Task: estimate the PET-MAD, harmonic, at constant volume, on a structure that the potential relaxed and DFT didn't result for Rh2Al2Bi (P-3m1).
Answer: harmonic heat capacity at 298 K by a learned potential 114.0 J/(mol K)

Task: estimate the DFT-r2SCAN result for Bi2AgPd2 (Immm, #71).
Answer: energy above hull 117 meV/atom, cohesive energy 3.25 eV/atom, states at Fermi level 0.42 per eV per atom, unenhanced Sommerfeld coefficient 4.90 mJ/(mol K²), density 11.66 g/cm³ and formation energy with spin-orbit coupling -0.074 eV/atom

Task: estimate the DFT-r2SCAN result for Al4RuFe3 (P4/mmm, #123).
Answer: energy above hull 101 meV/atom, cohesive energy 4.67 eV/atom, states at Fermi level 0.41 per eV per atom, unenhanced Sommerfeld coefficient 7.76 mJ/(mol K²) and density 6.15 g/cm³

Q: What does DFT-r2SCAN give for Ga7Sc (Fm-3m, #225)?
A: The energy above hull is 120 meV/atom, the cohesive energy is 3.12 eV/atom, the states at Fermi level is 0.53 per eV per atom, the unenhanced Sommerfeld coefficient is 10.08 mJ/(mol K²) and the density is 6.30 g/cm³.

Task: estimate the PBEsol+DMFT result for Mg3TiZr2 (P4/mmm, #123).
Answer: electronic heat capacity coefficient γ 9.438 mJ/(mol K²)

Q: What does r²SCAN+rVV10 give for amorphous Nb51Ti27La22 oxide (remark: a learned potential made the glass)?
A: The vibrational entropy at 300 K is 2.42 k_B per atom and the zero-point energy is 69.0 meV/atom.

Task: estimate the PBEsol+DMFT result for an Ir8Fe(100) slab (I4/mmm, #139) (film thickness 8.1 Å).
Answer: electronic heat capacity coefficient γ 43.812 mJ/(mol K²)

Task: estimate the r²SCAN+rVV10 result for TiAg3Se4 (P-43m, #215).
Answer: energy above hull 106 meV/atom, cohesive energy 3.61 eV/atom, states at Fermi level 0.61 per eV per atom, unenhanced Sommerfeld coefficient 11.44 mJ/(mol K²) and density 4.91 g/cm³